Simulation summary

r2SCAN gives orthorhombic ZrO₂ (space group Pnma) a valence-band separation Ev1 − Ev2 of 0.25 eV.
r2SCAN gives monoclinic NaVOF₄ (space group P2₁/c) a valence-band separation Ev1 − Ev2 of 0.00 eV.
r2SCAN predicts that monoclinic NaNO (space group P2₁/c) has a valence-band separation Ev1 − Ev2 of 0.00 eV.
r2SCAN predicts that Bi2Ti2O7 (space group Ima2) has a valence-band separation Ev1 − Ev2 of 0.03 eV.
r2SCAN predicts that trigonal NaAcBe₂H₈ (space group P3̄) has a valence-band separation Ev1 − Ev2 of 0.00 eV.
r2SCAN+rVV10 gives trigonal BiSiTe₃ (space group P3̄1m) a valence-band separation Ev1 − Ev2 of 0.53 eV.
r2SCAN predicts that monoclinic RbBaScSi₃O₉ (space group P2₁/c) has a valence-band separation Ev1 − Ev2 of 0.00 eV.
r2SCAN+rVV10 gives tetragonal ordered ZnTe₀.₅Se₀.₅ (space group P4̄m2) a valence-band separation Ev1 − Ev2 of 0.00 eV.
r2SCAN predicts that orthorhombic RbCdAlF₆ (space group Imma) has a valence-band separation Ev1 − Ev2 of 0.33 eV.
r2SCAN+rVV10 gives Fr3K2AgSb2 (space group R-3m) a valence-band separation Ev1 − Ev2 of 0.00 eV.
r2SCAN+rVV10 gives orthorhombic BaAu₂SiSe₄ (space group I222) a valence-band separation Ev1 − Ev2 of 1.09 eV.
r2SCAN+rVV10 gives rhombohedral NaTlIBr (space group R3m) a valence-band separation Ev1 − Ev2 of 0.31 eV.
r2SCAN predicts that orthorhombic RbBF₄ (space group Cmcm) has a valence-band separation Ev1 − Ev2 of 0.00 eV.
r2SCAN gives rhombohedral MgTiN₂ (space group R3̄m) a valence-band separation Ev1 − Ev2 of 0.00 eV.
r2SCAN+rVV10 predicts that Tl6O2Se (space group P31m) has a valence-band separation Ev1 − Ev2 of 0.55 eV.
r2SCAN gives monoclinic Ba₆Sc₂Al₄O₁₅ (space group P2/c) a valence-band separation Ev1 − Ev2 of 0.00 eV.
r2SCAN+rVV10 gives rhombohedral Li₄SmTm₃Te₈ (space group R3̄m) a valence-band separation Ev1 − Ev2 of 0.00 eV.
r2SCAN gives rhombohedral Fr₂KGa₃F₁₂ (space group R3̄m) a valence-band separation Ev1 − Ev2 of 0.00 eV.
r2SCAN+rVV10 predicts that monoclinic Cs₂RbYBr₆ (space group P2₁/c) has a valence-band separation Ev1 − Ev2 of 0.00 eV.
r2SCAN gives CaRh2O4 (space group Pnma) a valence-band separation Ev1 − Ev2 of 0.00 eV.
r2SCAN+rVV10 predicts that orthorhombic GaPSe₄ (space group P222) has a valence-band separation Ev1 − Ev2 of 0.29 eV.
r2SCAN+rVV10 predicts that trigonal CsLiSnBr₆ (space group P312) has a valence-band separation Ev1 − Ev2 of 0.00 eV.
r2SCAN gives orthorhombic Rb₂Li₃GaS₄ (space group Ibam) a valence-band separation Ev1 − Ev2 of 0.11 eV.
r2SCAN+rVV10 gives triclinic C₁₅H₁₆O₄S (space group P1̄) a valence-band separation Ev1 − Ev2 of 0.18 eV.
r2SCAN predicts that Rb3Tl3HgF8 (space group R-3m) has a valence-band separation Ev1 − Ev2 of 0.00 eV.
r2SCAN+rVV10 gives tetragonal RbLiHgSe₂ (space group I4̄m2) a valence-band separation Ev1 − Ev2 of 0.07 eV.
r2SCAN+rVV10 predicts that cubic Cs₂TlPCl₆ (space group Fm3̄m) has a valence-band separation Ev1 − Ev2 of 2.78 eV.
r2SCAN gives hexagonal CrN₂ (space group P6₃/mmc) a valence-band separation Ev1 − Ev2 of 0.00 eV.
r2SCAN gives perovskite KMgF₃ (space group Pm3̄m) a valence-band separation Ev1 − Ev2 of 0.00 eV.
r2SCAN predicts that monoclinic ZrNF (space group P2₁/c) has a valence-band separation Ev1 − Ev2 of 0.00 eV.
r2SCAN+rVV10 predicts that trigonal FrKNaSb (space group P3̄m1) has a valence-band separation Ev1 − Ev2 of 0.00 eV.
r2SCAN+rVV10 predicts that monoclinic TlSbP₂Se₆ (space group P2₁) has a valence-band separation Ev1 − Ev2 of 0.09 eV.